| Formula | Space group | Method | Remark | Result |
|---|---|---|---|---|
| Bi2Ca2Mg | Cmc2_1 | r2SCAN+rVV10 and r2SCAN | - | αe 0.637; polaron binding energy for electrons 13 meV; e⁻ polaron eff. mass 0.33 mₑ; Frohlich coupling strength for holes 0.493; binding energy of the hole polaron 10 meV; polaronic hole mass 0.22 mₑ |
| amorphous Si67Ca19Al14 oxynitride with 54% N | - | r2SCAN | a learned potential made the glass | static relative permittivity 8.705 |